Calculated properties

r²SCAN run on Ba3InB9O18 (space group P63/m) finished: main component V_zz of the EFG tensor at In = -2.98 ×10²¹ V/m², (V_xx − V_yy)/V_zz at the In site = 0.00, size of the In NMR quadrupolar coupling C_Q = 55.6 MHz, highest nuclear quadrupole resonance frequency of indium = 9.27 MHz
r²SCAN run on Li₄HfS₄ (space group C2/m) finished: main component V_zz of the EFG tensor at Hf = -11.5 ×10²¹ V/m², (V_xx − V_yy)/V_zz at the Hf site = 0.15, size of the Hf NMR quadrupolar coupling C_Q = 935 MHz, highest nuclear quadrupole resonance frequency of hafnium = 200 MHz
r2SCAN+rVV10 run on CsHg₂InI₄ (space group P1) finished: main component V_zz of the EFG tensor at Cs = -1.95 ×10²¹ V/m², (V_xx − V_yy)/V_zz at the Cs site = 0.54, size of the Cs NMR quadrupolar coupling C_Q = 0.162 MHz, highest nuclear quadrupole resonance frequency of cesium = 0.034 MHz, main component V_zz of the EFG tensor at In = -0.80 ×10²¹ V/m², (V_xx − V_yy)/V_zz at the In site = 0.73
r²SCAN run on La₂CuO₄ (space group Cmce) finished: main component V_zz of the EFG tensor at La = -18.5 ×10²¹ V/m², (V_xx − V_yy)/V_zz at the La site = 0.01, size of the La NMR quadrupolar coupling C_Q = 92.4 MHz, highest nuclear quadrupole resonance frequency of lanthanum = 19.8 MHz, main component V_zz of the EFG tensor at Cu = -9.45 ×10²¹ V/m², (V_xx − V_yy)/V_zz at the Cu site = 0.09